First-principles data

HSE06 predicts that CsSn2As3O12 (space group R-3) has a net moment per formula unit of 0.00 μB.